We ran mBJ on CsInTe3 (space group P21/c) and found that its calculated mBJ band gap indirectness (E_dir − Eg) is 0.06 eV.
When KSn2I5 (space group I4/mcm) is calculated with mBJ, the calculated mBJ band gap indirectness (E_dir − Eg) is 0.07 eV.
We ran mBJ on ordered CsSr0.5Ca0.5Bi (space group Pmc21) and found that its calculated mBJ band gap indirectness (E_dir − Eg) is 0.00 eV.
We ran mBJ on Sc8O11 (space group P-1) and found that its calculated mBJ band gap indirectness (E_dir − Eg) is 0.00 eV.